First-principles data

## ZrSbSe (Immm)
HSE results
theoretical band gap: 0.00 eV

## potassium yttrium diphosphate (KYP₂O₇) (Cmcm)
r²SCAN results
theoretical band gap: 6.03 eV

## Ca₃LaAs₃ (R3c)
G0W0 with spin-orbit coupling results
theoretical band gap: 1.12 eV

## HgZnTe₂ (P4̄m2)
r2SCAN+rVV10 results
theoretical band gap: 0.51 eV

## MgCd2S2Te (P3m1), at 3 GPa
HISS results
theoretical band gap: 1.36 eV

## PbCu2F6 (C2/m)
HSE results
theoretical band gap: 4.37 eV

## BeAl₂SiN₄ (I4̄2m)
DD-RSH-CAM results
theoretical band gap: 5.67 eV

## YAuS₂ (C2/c)
r2SCAN+rVV10 results
theoretical band gap: 1.64 eV

## Li4SiGeS6 (P1)
GGA-PBEsol results
theoretical band gap: 2.61 eV

## Fr₅BrF₄ (C2/m)
HSE results
theoretical band gap: 5.10 eV

## CaCrIrGe₂ (I4̄m2)
HSE results
theoretical band gap: 0.00 eV

## CsYVCl₆ (P312)
HSE results
theoretical band gap: 4.15 eV

## PtS₂Cl₂ (C2/m), ultrathin sheet, 3 layers
GW (G0W0@r2SCAN) results
theoretical band gap: 1.85 eV

## AlB6Sb7 (R3)
TASK results
theoretical band gap: 1.08 eV

## Cd2GaBiO6 (R3)
HSE results
theoretical band gap: 1.48 eV

## platinum disulphide (PtS₂) (P6₃mc)
SCAN results
theoretical band gap: 1.17 eV
experiment: PtS2 (P-3m1): band gap 0.95 eV

## SrLu₂S₄ (Pnma)
HSE results
theoretical band gap: 2.67 eV

## MgLuScB₆ (P6̄m2)
GGA-PBEsol results
theoretical band gap: 0.00 eV

## Sc₅CuZn₄ (1 0 1) surface (P4/mmm), 9.6 Å film
HSE results
theoretical band gap: 0.00 eV

## Cr₄N (Cmmm), at 5 GPa
SCAN results
theoretical band gap: 0.00 eV

## Tl₃LaNd₂Te₆ (C2/m)
HSE results
remark: 4f levels left out
theoretical band gap: 1.07 eV

## NiAu2Cu5 (Pmmm), on the lattice of NiZn2Cu5
SG4 results
theoretical band gap: 0.00 eV

## Co₂FeSi (Fm3̄m)
HSE results
theoretical band gap: 0.00 eV

## SrPd₂Zn₃ (P6/mmm)
r²SCAN results
theoretical band gap: 0.00 eV